First-principles data

Formula	Space group	Case	Theory	Result
Ca3Pt4Zn7	C2/m	-	DFT (r2SCAN)	interband contribution to ε2 at 3 eV 8.7; interband contribution to ε2 at 5 eV 4.3
La2Ag2O2SeS	P4mm	-	DFT (r2SCAN)	mean atomic volume 19.4 Å^3/atom
EuCoSiN	P4/nmm	-	DFT (r2SCAN)	resistivity × MFP, worst axis 76.1 ×10⁻¹⁶ Ω m²
Zr3NbO8	P-43m	-	DFT (r2SCAN)	minimum optical phonon frequency ω_min at the Γ point (imaginary modes negative) -137.7 cm-1
(110) FeIr4 surface	I4/m	terminated by Ir over Ir and Ir	DFT (r2SCAN)	E_vac − EF 4.88 eV
RbNaFe2I8	P-3	-	r²SCAN+U+rVV10	4p orbital population per Rb atom (occupied states) 6.0; centroid of the occupied Rb 4p PDOS (E_VBM = 0) -10.30 eV; 3d orbital population per Fe atom (occupied states) 6.1; centroid of the occupied Fe 3d PDOS (E_VBM = 0) -5.37 eV; 5p orbital population per I atom (occupied states) 5.5; centroid of the occupied I 5p PDOS (E_VBM = 0) -1.32 eV
NbIrCu4	F-43m	-	hybrid DFT (HSE06)	minimum optical phonon frequency ω_min at the Γ point (imaginary modes negative) 87.42 cm-1
Ca4GeTe5	I4	-	hybrid DFT (HSE06)	mean atomic volume 31.7 Å^3/atom
MgRhSi2	P21/m	-	DFT (r2SCAN)	mean density of states in a window of roughly ±0.2 eV centred on EF 0.312 states/eV per atom
RhPd2Pt2	C2/m	on the lattice of RhNi2Pt2	DFT (r2SCAN)	theoretical band-gap energy 0.00 eV
ordered SnSe0.5S0.5	Pmc21	-	hybrid DFT (HSE06)	theoretical Eg^dir 1.37 eV; theoretical Eg (with SOC) 0.86 eV; theoretical lowest direct energy gap with spin–orbit effects 1.31 eV
GaAlO3	Pna21	native Ga interstitial, in the growth that favours it most	r²SCAN with HSE06 band edges	defect formation energy with EF halfway between the VBM and CBM 0.30 eV